[r2SCAN+rVV10 with HSE06 band edges] BeCdTe2 in I-42d, point defect Vac_{Be}, at the allowed chemical potentials that minimize its formation energy (remark: further charges may be stable): formation energy with the Fermi level at midgap = 0.06 eV
[r2SCAN+rVV10] As8Te3 in R-3m: rigidity modulus = 26.6 GPa, Young's modulus = 65.5 GPa, ν = 0.23, density = 6.06 g/cm^3, incompressibility K = 30.3 GPa, universal elastic anisotropy (AU) = 3.7
[r2SCAN] Sn4AlAu3Ba2 in P-4m2: N(EF) including spin-orbit coupling = 0.35 per eV per atom
[r2SCAN with HSE06 band edges] Ti2BaF10 in C2/c, point defect H_{i}, at the allowed chemical potentials that minimize its formation energy: formation energy with the Fermi level at midgap = -0.66 eV
[r2SCAN+rVV10] ammonium tin tribromide (NH4SnBr3) in P2_1: distance to the convex hull = 8 meV atom⁻¹, energy of cohesion = 3.12 eV atom⁻¹, density = 3.66 g/cm^3, formation energy E_f calculated with spin–orbit coupling (SOC) = -0.665 eV atom⁻¹
[r2SCAN] stannite copper zinc germanium sulfide: theoretical band gap Eg = 0.8 eV; vs measured: band gap = 2.25 eV (stannite, 300 K, direct)
[rVV10] C6H4FNO in P2_1 (remark: doubtful): harmonic average of the effective mass of holes over crystal directions = 2.289 m₀
[r2SCAN+rVV10 shifted to the HSE06 gap] C11H8BrN3O3 in P2_1: direct absorption edge (α = 1 μm⁻¹) = 3.20 eV, theoretical blueshift of the absorption onset from the bandgap = 0.02 eV, direct absorption edge (α = 10 μm⁻¹) = 3.22 eV, absorption coefficient at 589 nm from direct transitions = 0.00 per μm, theoretical maximum power conversion efficiency of a 0.5 μm thick solar cell from direct absorption = 2.0 %
[r2SCAN+rVV10] C4H11Br2N in Pnma: Vzz at the N nucleus = 1.03 ×10²¹ V/m², (Vxx − Vyy)/Vzz at the N site = 0.18, magnitude of CQ(N) = 0.509 MHz, max. NQR freq. (N) = 0.404 MHz
[r2SCAN+rVV10] Cm ScAl3N4(010) [wurtzite (11-20)] on I4/mmm Bi2O2Te(112): ideal work of separation = 0.91 J/m2, shortest nearest-neighbour distance across the interface = 1.78 Å, interface dipole potential step ΔV = -0.24 eV
[HSE06+SOC] Sr2GeO4 in P21/c, holes (remark: The holes are so heavy that they may hop rather than move in bands, which the calculation assumes): Seebeck coefficient S at T = 300 K and doping concentration 1e+18 cm⁻³ = 778 uV/K, Seebeck coefficient S at T = 300 K and doping concentration 1e+19 cm⁻³ = 579 uV/K, Seebeck coefficient S at T = 300 K and doping concentration 1e+20 cm⁻³ = 380 uV/K, Seebeck coefficient S at T = 300 K and doping concentration 1e+21 cm⁻³ = 176 uV/K
[r2SCAN] Mg3PtAg in Cmcm: volume = 18 Å3/atom
[r2SCAN+rVV10] Tl2Se3O9 in P2_1/c: mdh* = 14 m₀, NV (300 K) = 1.3e+21 per cm³, E(VB) − E(VB−1) = 0.00 eV
[r2SCAN] Ga2Ti5C3 in R-3m (remark: metallic, and in good metals electrons carry most of the heat): B/G = 1.26, longitudinal sound velocity = 7.93 km/s, transverse sound velocity = 4.92 km/s, average sound velocity = 5.43 km/s, Debye temperature TD = 688 K, theoretical minimum κL = 1.8 W m⁻¹ K⁻¹
[r2SCAN] La2Rh4Zn3 in Cmce: nearest-neighbour Rh–Zn distance = 2.55 Å, nearest-neighbour La–Rh distance = 2.82 Å
[r2SCAN] ytterbium(II) chloride (YbCl2) in Pbca: enthalpy of formation = -2.6 eV atom⁻¹; vs measured: formation enthalpy = -191.1 kcal/mol (298 K)